DFT results

Br6 Mn1 Na3 (space group C2/c) was studied in r2SCAN+U+rVV10, where its nearest-neighbour Mn–Br distance equals 2.49 angstrom and its nearest-neighbour Na–Br distance equals 2.83 angstrom.
Ba4 Cd3 Gd2 S10 (space group Cmc2_1) was studied in r2SCAN+rVV10, where its nearest-neighbour Cd–S distance equals 2.43 angstrom, its nearest-neighbour Gd–S distance equals 2.76 angstrom and its nearest-neighbour Ba–S distance equals 3.09 angstrom.
C20H13I (space group R-3) was studied in r2SCAN+rVV10, where its nearest-neighbour C–H distance equals 1.08 angstrom, its C–C nearest-neighbor distance equals 1.38 angstrom and its nearest-neighbour C–I distance equals 2.16 angstrom.
Within r2SCAN+rVV10, BaGaSb (space group P3m1) is found to have a nearest-neighbour Ga–Sb distance of 2.83 angstrom and a nearest-neighbour Ba–Ga distance of 3.26 angstrom.
Within r2SCAN+rVV10, H6 Na2 O6 Pt1 (space group P-3) is found to have a nearest-neighbour O–H distance of 0.98 angstrom, a nearest-neighbour Pt–O distance of 2.02 angstrom and a nearest-neighbour Na–O distance of 2.31 angstrom.
Al3 C4 Zr2 (space group P6_3/mmc) was studied in DFT-r2SCAN, where its nearest-neighbour Al–C distance equals 1.93 angstrom and its nearest-neighbour Zr–C distance equals 2.33 angstrom.
Within DFT-r2SCAN, Ca6 Sr1 Zn2 (space group C2/m) is found to have a nearest-neighbour Ca–Zn distance of 3.10 angstrom and a nearest-neighbour Sr–Zn distance of 3.59 angstrom.
Within DFT-r2SCAN, Mn13Ge2 (space group P-1) is found to have a nearest-neighbour Mn–Ge distance of 2.57 angstrom and a Mn–Mn nearest-neighbor distance of 2.62 angstrom.
Within r2SCAN+U, Ni1 O4 V1 (space group Cm) is found to have a nearest-neighbour V–O distance of 1.71 angstrom and a nearest-neighbour Ni–O distance of 1.87 angstrom.
Within r2SCAN+rVV10, C6 I4 S4 (space group P-1) is found to have a C–C nearest-neighbor distance of 1.34 angstrom, a nearest-neighbour C–S distance of 1.74 angstrom and a nearest-neighbour C–I distance of 2.07 angstrom.
Co1 In1 Mn2 N1 (space group P4/mmm) was studied in DFT-r2SCAN, where its nearest-neighbour Mn–N distance equals 1.99 angstrom, its nearest-neighbour Co–N distance equals 2.01 angstrom and its nearest-neighbour Co–In distance equals 2.82 angstrom.
Within DFT-r2SCAN, KSm(SO4)2·H2O (space group P2_1/c) is found to have a nearest-neighbour H–O distance of 0.97 angstrom, a nearest-neighbour S–O distance of 1.47 angstrom, a nearest-neighbour Sm–O distance of 2.36 angstrom and a nearest-neighbour K–O distance of 2.78 angstrom.
Within DFT-r2SCAN, Ga2 La1 Sc2 (space group I4/mmm) is found to have a Ga–Ga nearest-neighbor distance of 2.52 angstrom, a nearest-neighbour Sc–Ga distance of 2.86 angstrom and a nearest-neighbour La–Ga distance of 3.39 angstrom.
Within r2SCAN+U+rVV10, As4 Co1 H10 O16 (space group P-1) is found to have a nearest-neighbour H–O distance of 0.98 angstrom, a nearest-neighbour As–O distance of 1.66 angstrom and a nearest-neighbour Co–O distance of 2.04 angstrom.
Within DFT-r2SCAN, C1 Co1 In1 Y2 (space group P4/mmm) is found to have a nearest-neighbour Co–C distance of 1.86 angstrom, a nearest-neighbour Y–C distance of 2.56 angstrom and a nearest-neighbour Y–In distance of 3.16 angstrom.
Within DFT-r2SCAN, LaAu10Al2 (space group Fmmm) is found to have a nearest-neighbour Au–Al distance of 2.67 angstrom, an Au–Au nearest-neighbor distance of 2.77 angstrom and a nearest-neighbour La–Au distance of 3.12 angstrom.